Computed values

formula, space group, system, functional, remark, electron effective mass m* [m_e], experimental value
gamma-CuBr, F-43m, -, PBE, -, 0.12, "electron mass 0.28 m_e (from emission band temperature shift, exciton-electron collision emission)"
SnSiO4, No. 82, -, r2SCAN, -, 0.59, -
GePH, P3m1, -, HSE06 with spin-orbit coupling where it matters, -, 0.29, -
Rb4PdS, I41/amd, -, r²SCAN+rVV10, -, 0.58, -
zincblende indium phosphide, No. 216, uniaxial [110] strain of -1.2%, PBE+D3, -, 0.05, unstrained InP (F-43m): electron mass 0.077 m_e (at Γ)
antifluorite lithium selenide, No. 225, uniaxial [001] strain of +1.6%, PBE, -, 0.38, -
TaNb3N4, No. 5, under +0.75% shear between [100] and [001], PBEsol, "doubtful: the k-points may have missed a band edge, or a crossing of bands", 0.48, -
potassium lanthanum sulfide (KLaS2), No. 166, -, PBEsol, -, 0.66, -